Computed values

HfZrNbN3 in I4mm by PET-MAD-S 1.6 (machine-learned potential) -> cell volume 139.1 Å³, number of atoms in the cell 12
lead tungstate (PbWO$_{4}$) in I4$_{1}$/amd by r²SCAN -> cell volume (Z = 4) 417.1 Å³, volume per atom 17.38 Å³
Al$_{3}$InN$_{4}$ in Pm-3m by MACE-MPA-0 (machine-learned potential) -> cell volume 78.95 Å³, number of formula units Z 1
TiMo3 in P4/mmm by GGA-PBE -> cell volume (Z = 1) 62.96 Å³
LiNpO$_{4}$ in P2$_{1}$/c by r2SCAN+rVV10 -> cell volume 153.4 Å³, number of atoms in the cell 12
RbZnH$_{3}$ in Pm-3m by GGA-PBEsol -> cell volume (5 atoms) 59.03 Å³
Nd$_{5}$AsS$_{4}$ in I4/m by r²SCAN -> cell volume (20 atoms) 491.6 Å³
Sc3Ag3ReSe8 in R-3m by GGA-PBEsol -> cell volume (hexagonal axes) 984.9 Å³, number of formula units Z 3
Nb$_{3}$V$_{2}$W$_{3}$ in Immm by SOGGA -> cell volume 249.4 Å³, number of atoms in the cell 16
La$_{4}$Ga$_{2}$SiGe$_{5}$ in C2 by r²SCAN -> cell volume (24 atoms) 563.8 Å³
iron(III) fluoride (FeF$_{3}$) in Imma by r2SCAN+U -> cell volume (Z = 4) 214.9 Å³, volume per atom 13.43 Å³
PbCuI3 in P3m1 by r2SCAN+rVV10 -> cell volume 177.0 Å³, number of formula units Z 1
La$_{2}$CuAuGa$_{4}$ in Amm2 by r²SCAN -> cell volume (16 atoms) 339.0 Å³, volume per atom 21.19 Å³
Cu2Al2TeSeS2 in P1 by HISS -> cell volume (8 atoms) 170.6 Å³, volume per atom 21.33 Å³
Y$_{2}$RuO$_{7}$ in P-1 by r2SCAN+rVV10 -> cell volume 284.6 Å³, number of atoms in the cell 20
MgPbSSe in P-6m2 by rVV10 -> cell volume (Z = 2) 192.1 Å³, volume per atom 24.01 Å³